Calculated properties

C11H12ClO4P (P-1) by HSE06 hybrid DFT => calculated band gap 3.53 eV
K8OBr3Cl3 (R-3m) by HSE06 hybrid DFT => calculated band gap 3.08 eV